When NaSr₃Be₃(BO₃)₃F₄ in R3m, #160 is calculated with r2SCAN, the CV,m at 50 K is 67 J/(mol K), the CV,m at 100 K is 170 J/(mol K), the CV,m at 200 K is 299 J/(mol K), the CV,m at 298 K is 380 J/(mol K), the CV,m at 600 K is 494 J/(mol K) and the CV,m at 1000 K is 540 J/(mol K). We ran r2SCAN+U on Mg₄NiO₅ in C2/m, #12 and found that its CV,m at 50 K is 6 J/(mol K), its CV,m at 100 K is 46 J/(mol K), its CV,m at 200 K is 138 J/(mol K), its CV,m at 298 K is 186 J/(mol K), its CV,m at 600 K is 231 J/(mol K) and its CV,m at 1000 K is 243 J/(mol K). When Ag₂MnAlSe₄ in I-4, #82 is calculated with r2SCAN+rVV10, the CV,m at 50 K is 80.8 J/(mol K), the CV,m at 100 K is 136.0 J/(mol K), the CV,m at 200 K is 176.0 J/(mol K), the CV,m at 298 K is 188.0 J/(mol K), the CV,m at 600 K is 196.8 J/(mol K) and the CV,m at 1000 K is 198.4 J/(mol K). We ran r2SCAN+rVV10 on K₂CuNbS₄ in Fddd, #70 and found that its CV,m at 50 K is 68.8 J/(mol K), its CV,m at 100 K is 123.2 J/(mol K), its CV,m at 200 K is 167.2 J/(mol K), its CV,m at 298 K is 182.4 J/(mol K), its CV,m at 600 K is 195.2 J/(mol K) and its CV,m at 1000 K is 197.6 J/(mol K). When Zn(C2NF3)2(AsF6)2 in P21/c is calculated with r2SCAN+rVV10, the CV,m at 50 K is 140 J/(mol K), the CV,m at 100 K is 240 J/(mol K), the CV,m at 200 K is 386 J/(mol K), the CV,m at 298 K is 475 J/(mol K), the CV,m at 600 K is 591 J/(mol K) and the CV,m at 1000 K is 637 J/(mol K). When Ta₃AlC₂ in P6₃/mmc, #194 is calculated with r2SCAN, the CV,m at 50 K is 21.6 J/(mol K), the CV,m at 100 K is 60.0 J/(mol K), the CV,m at 200 K is 96.0 J/(mol K), the CV,m at 298 K is 116.4 J/(mol K), the CV,m at 600 K is 138.6 J/(mol K) and the CV,m at 1000 K is 145.2 J/(mol K). When Ba₅Y₈Zn₄O₂₁ in I4/m, #87 is calculated with r2SCAN, the CV,m at 50 K is 148 J/(mol K), the CV,m at 100 K is 384 J/(mol K), the CV,m at 200 K is 676 J/(mol K), the CV,m at 298 K is 798 J/(mol K), the CV,m at 600 K is 904 J/(mol K) and the CV,m at 1000 K is 931 J/(mol K). We ran r2SCAN on bismuth oxysulphide (Bi2O2S) in Pnnm, #58 and found that its CV,m at 50 K is 40.5 J/(mol K), its CV,m at 100 K is 69.0 J/(mol K), its CV,m at 200 K is 98.5 J/(mol K), its CV,m at 298 K is 111.0 J/(mol K), its CV,m at 600 K is 121.0 J/(mol K) and its CV,m at 1000 K is 123.5 J/(mol K). When As2Se3 (amorphous) is measured, the heat capacity is 121.6 J/(mol K). We ran r2SCAN+rVV10 on As2Se3 in P-1 and found that its CV,m at 50 K is 51.5 J/(mol K), its CV,m at 100 K is 85.5 J/(mol K), its CV,m at 200 K is 111.0 J/(mol K), its CV,m at 298 K is 118.0 J/(mol K), its CV,m at 600 K is 123.0 J/(mol K) and its CV,m at 1000 K is 124.0 J/(mol K). When BaCr(PO₄)₂ in C2/m, #12 is calculated with r2SCAN+U, the CV,m at 50 K is 34 J/(mol K), the CV,m at 100 K is 83 J/(mol K), the CV,m at 200 K is 154 J/(mol K), the CV,m at 298 K is 198 J/(mol K), the CV,m at 600 K is 260 J/(mol K) and the CV,m at 1000 K is 283 J/(mol K). We ran r2SCAN on Cs₂PdC₂ in P-3m1, #164 and found that its CV,m at 50 K is 57.0 J/(mol K), its CV,m at 100 K is 77.0 J/(mol K), its CV,m at 200 K is 97.0 J/(mol K), its CV,m at 298 K is 106.0 J/(mol K), its CV,m at 600 K is 115.5 J/(mol K) and its CV,m at 1000 K is 120.0 J/(mol K). When Ta₄Ni₂N in Fd-3m, #227 is calculated with r2SCAN, the CV,m at 50 K is 40.6 J/(mol K), the CV,m at 100 K is 98.0 J/(mol K), the CV,m at 200 K is 139.3 J/(mol K), the CV,m at 298 K is 154.7 J/(mol K), the CV,m at 600 K is 168.7 J/(mol K) and the CV,m at 1000 K is 172.2 J/(mol K). When Ta₃S₂ in Aem2, #39 is calculated with r2SCAN, the CV,m at 50 K is 27.0 J/(mol K), the CV,m at 100 K is 65.0 J/(mol K), the CV,m at 200 K is 100.5 J/(mol K), the CV,m at 298 K is 112.5 J/(mol K), the CV,m at 600 K is 121.5 J/(mol K) and the CV,m at 1000 K is 123.5 J/(mol K). When Ba₂Sb₂O₇ in Imma, #74 is calculated with r2SCAN, the CV,m at 50 K is 43 J/(mol K), the CV,m at 100 K is 99 J/(mol K), the CV,m at 200 K is 178 J/(mol K), the CV,m at 298 K is 218 J/(mol K), the CV,m at 600 K is 257 J/(mol K) and the CV,m at 1000 K is 267 J/(mol K). We ran r2SCAN+rVV10 on HgZnTe₂ in R3m, #160 and found that its CV,m at 50 K is 51.6 J/(mol K), its CV,m at 100 K is 80.4 J/(mol K), its CV,m at 200 K is 94.0 J/(mol K), its CV,m at 298 K is 97.2 J/(mol K), its CV,m at 600 K is 99.2 J/(mol K) and its CV,m at 1000 K is 99.6 J/(mol K). We ran r2SCAN on MgScGaO₄ in Imma, #74 and found that its CV,m at 50 K is 8.4 J/(mol K), its CV,m at 100 K is 37.8 J/(mol K), its CV,m at 200 K is 96.6 J/(mol K), its CV,m at 298 K is 129.5 J/(mol K), its CV,m at 600 K is 161.0 J/(mol K) and its CV,m at 1000 K is 169.4 J/(mol K).